Computed values

Calculations on trigonal Ga2GeO6Si in No. 157 (P = 12 GPa) with DFT-r2SCAN yield an atomic volume of 11.2 A^3/atom.